DFT results

[r²SCAN+rVV10 shifted to the HSE06 gap] Fe2VS3 [P21/m]: theoretical absorption onset relative to the band gap = 0.02 eV, energy at which direct absorption first reaches 10 per micrometre = 1.17 eV, coefficient of direct absorption for 589 nm light = 34 per μm, ideal solar conversion efficiency of a 0.5 micron thick PV cell without phonon-assisted absorption = 28.6 %
[DFT (PBEsol)] Ta4CoSi [No. 97], -1.6% uniaxial strain along [110]: D(E) averaged from about 0.2 eV below to about 0.2 eV above EF = 0.871 states/eV per atom, strain energy Es = 3.828 meV atom⁻¹, uniaxial tensile stress (negative in compression) = -5.094 GPa
[r2SCAN meta-GGA] Gd2Ru3Ge5 [No. 72] (remark: metallic, and in good metals electrons carry most of the heat): ratio of bulk modulus to shear modulus = 1.94, longitudinal speed of sound = 5.19 km s⁻¹, S-wave velocity VS = 2.87 km s⁻¹, average acoustic velocity = 3.20 km s⁻¹, T_Debye = 365 K, κph,min = 0.90 W/(m·K)
[r²SCAN+rVV10] Pnma LaYO3(100) on Ia-3d Y3Al5O12(110): shortest interfacial contact distance = 1.75 angstrom
[r²SCAN+rVV10] potassium hexachlorotellurate (K2TeCl6) [No. 14], (012) slab: surface energy = 0.2 J m⁻²
[r2SCAN meta-GGA] Pd19Ge12 [No. 5]: atomic volume = 16 A^3/atom
[r2SCAN meta-GGA] Ba3YN3 [No. 160] (remark: the magnetic order is undecided): net magnetization = 0.0 μB/atom
[DFT (PBEsol)] ZrTaN2 [No. 51]: elastic-constant Debye temperature TD = 577.1 K
[r²SCAN+SOC] SrAl2Se4 [No. 66], electrons as charge carriers: thermopower S with 1e+18 carriers/cm³ at room temperature = -457 uV/K, thermopower S with 1e+19 carriers/cm³ at room temperature = -269 uV/K, thermopower S with 1e+20 carriers/cm³ at room temperature = -138 uV/K
[HSE06 hybrid DFT] Ba2Ca2SbBiS [No. 107], (100) slab, 10.4 Å film: surface electron affinity = 1.8 eV
[r2SCAN meta-GGA] fct CoPt, dilute-limit Ti incorporation (remark: it replaces Co; with a chemical potential of -0.1 eV for the replaced atom): E_sol relative to the pure solute element = -2.61 eV
[r2SCAN meta-GGA] LaWB4 [No. 55]: ratio of bulk modulus to shear modulus = 1.14, longitudinal speed of sound = 7.08 km s⁻¹, S-wave velocity VS = 4.50 km s⁻¹, average acoustic velocity = 4.95 km s⁻¹, T_Debye = 651 K, κph,min = 1.7 W/(m·K)
[r2SCAN meta-GGA] Zn5SeS4 [I-4m2], (001) surface, ending in half a plane of Zn over S, Zn, S, Zn and Se: outward relaxation of surface Zn atoms relative to the slab center = -1.06 angstrom
[r2SCAN meta-GGA] LiAcSi [No. 194]: DOS at EF with SOC = 0.08 per eV per atom
[r²SCAN+rVV10] CuSe2O5 [C2/c], at 300 K: frequency below which phonons contribute 50% of κL in 100 nm grains = 54 1/cm, frequency below which phonons contribute 90% of κL in 100 nm grains = 317 1/cm
[r²SCAN+rVV10] Pd2S3 [Cmcm]: c-axis electron effective mass = 0.53 mₑ, electron mass parallel to the a-axis = 1.1 mₑ, electron effective mass along b = 1.6 mₑ
[r²SCAN with HSE06 band edges] tetragonal arsenic pentoxide, substitutional Cl on the O site, site 8b at 0.16 0.26 0.77: number of unpaired electrons in the +1 charge state = 0.00, number of unpaired electrons in the 0 charge state = 1, number of unpaired electrons in the -1 charge state = 0.00
[DD-RSH-CAM] Ba3ThSe5S2 [Imm2], N on S's site: transition level ε(+/0) measured from the VBM = 0.54 eV, transition level ε(+/0) measured down from the CBM = 2.41 eV, transition level ε(0/-) measured from the VBM = 1.70 eV, transition level ε(0/-) measured down from the CBM = 1.25 eV
[r²SCAN+rVV10 shifted to the HSE06 gap] Rb4PdP2Se8 [No. 2]: n(0) = 2.21, ion-clamped dielectric constant = 4.90, 589 nm refractive index = 2.38, optical birefringence (λ → ∞) = 0.228, birefringence at a wavelength of 589 nm = 0.313, energy at which direct absorption first reaches 1 per micrometre = 2.49 eV
[r²SCAN+rVV10 shifted to the HSE06 gap] Sr5Al2As6 [No. 55]: theoretical absorption onset relative to the band gap = 0.64 eV, energy at which direct absorption first reaches 10 per micrometre = 2.20 eV, coefficient of direct absorption for 589 nm light = 8.9 per μm, ideal solar conversion efficiency of a 0.5 micron thick PV cell without phonon-assisted absorption = 17.4 %
[r²SCAN+rVV10] a-As0.42S0.58 (remark: a learned potential made the glass): phonon heat capacity Cv(500 K) in the harmonic approximation = 0.480 kJ/(kg K), phonon heat capacity Cv(600 K) in the harmonic approximation = 0.485 kJ/(kg K)
[r²SCAN with HSE06's shift] amorphous Si65H14N11O10 at 2.040 g/cm³ (remark: a learned potential made the glass; this method failed a lab check: refractive index): n (λ = 633 nm) = 3.172
[r2SCAN meta-GGA] Heusler Co2HfGa: orbital-resolved DOS at EF for Co 3d (eV⁻¹ per Co atom) = 0.25, orbital-resolved DOS at EF for Hf 5d (eV⁻¹ per Hf atom) = 0.21, orbital-resolved DOS at EF for Ga 4s (eV⁻¹ per Ga atom) = 0.008, orbital-resolved DOS at EF for Ga 4p (eV⁻¹ per Ga atom) = 0.15
[r²SCAN with HSE06 band edges] Rh3Te2 on ZnO(10-10) (remark: this method failed its lab check): Ec − EF at the interface = 0.34 eV, EF − Ev at the interface = 2.16 eV
[HSE06 hybrid DFT] SrAu2S2 [No. 141], substitutional Mn on the Sr site: transition level ε(+/0) measured from the VBM = 0.04 eV, transition level ε(+/0) measured down from the CBM = 2.39 eV
[r²SCAN+U] Pb2MgPuO6 [No. 14]: mean Pb Bader volume = 20.5 Å^3, mean Mg Bader volume = 4.8 Å^3, mean Pu Bader volume = 13.5 Å^3, mean O Bader volume = 13.6 Å^3
[r2SCAN meta-GGA] NaOsO2F2 [P21/c]: hole effective mass along c = 0.78 mₑ, mh* along b = 6.5 mₑ
[r2SCAN meta-GGA] BaPd3Ag2 [P6/mmm]: visible light transmittance of a 10 nm film = 26 %, width of the energy range where the principal components of Re ε differ in sign = 0.00 eV, mean imaginary part of the interband dielectric function from 800 to 2500 nm = 16
[r²SCAN+rVV10 with HSE06 band edges] MgBr2 on ZrSe2: Ec(top layer) - Ec(bottom layer) = 2.79 eV
[DFT-LDA] TaW4Si10 [No. 139], substitutional Ge on the Si site (site 5 of 5), 10% Ge: D(E) averaged from about 0.4 eV below to about 0.4 eV above EF = 0.180 states/eV per atom
[Boltzmann equation in r²SCAN] gamma-magnesium orthogermanate, temperature: 300: κl,avg (300 K, phonon BTE, r2SCAN) = 34.28 W/(m·K), lattice thermal conductivity along the least conductive direction at room temperature (r2SCAN) = 34.3 W/(m·K), highest-to-lowest directional ratio of lattice thermal conductivity κl at room temperature obtained by solving the BTE with r2SCAN force constants = 1.00, mean relative phonon linewidth at room temperature (BTE, r2SCAN) = 0.76 %, ratio of coherence conductivity κc to total lattice thermal conductivity κL at room temperature (BTE with the r2SCAN functional) = 1.89 %
[PET-MAD-S 1.6 (machine-learned potential)] Mg3SeTe2 [No. 9] (remark: without LO-TO splitting): highest Γ-point phonon frequency = 294 1/cm